First-principles data

| crystal | symmetry | functional | remark | result |
|---|---|---|---|---|
| Ni12MgSi3 | P4/mmm | HSE06 | doubtful | atomic volume 11.0 Å³/atom |
| Sc2SbTe | P6_3/mmc | r2SCAN | - | bulk modulus B0 69 GPa |
| Cs2MgS2 | Ibam | r2SCAN+rVV10 shifted to the HSE06 gap | - | threshold energy for direct absorption of 1 per micrometer 4.29 eV; calculated absorption onset energy minus bandgap 0.44 eV; threshold energy for direct absorption of 10 per micrometer 4.93 eV; direct optical absorption coefficient α at λ = 589 nm 0.00 per μm; ideal solar cell efficiency η (thickness L = 0.5 μm, direct absorption) 0.0 % |
| ZrRu4Al3 | P4/mmm | r2SCAN | - | shortest Ru–Al distance 2.60 angstrom; shortest Zr–Ru distance 2.70 angstrom |
| NbSn2Bi | Pbcm | r2SCAN+rVV10 | - | heat of formation -0.04 eV atom⁻¹ |
| PuPt2GeH | Cmcm | r2SCAN | - | density of states at the Fermi level with spin-orbit coupling 0.37 per eV per atom |
| bilayer with phosphorene on top of PtSeTe | - | r2SCAN+rVV10 with HSE06 band edges | this method failed a lab check: barrier for holes | barrier height for holes going from the bottom layer to the top layer 0.464 eV |
| K2Li2USe4 | C2/m | r2SCAN+rVV10 | - | mean Bader charge on potassium atoms 0.81 e; mean Bader charge on lithium atoms 0.87 e; mean Bader charge on uranium atoms 1.97 e; mean Bader charge on selenium atoms -1.33 e |